crystal & symmetry & method & result \\
\hline
Y3Ni2Ge3 & Cmcm & r2SCAN meta-GGA & elastic modulus c44 60.7 GPa; elastic modulus c55 72.3 GPa; elastic modulus c66 69.4 GPa \\
Fe3OF5 & Pmn2_1 & r2SCAN+U & slope of Eg versus pressure -5.7 meV/GPa; theoretical V(dE_g/dV) 0.71 eV; theoretical direct band gap deformation potential ∂Eg,dir/∂ln V 0.71 eV; logarithmic volume derivative of the magnetic moment 0.10; hydrostatic bulk modulus 123 GPa \\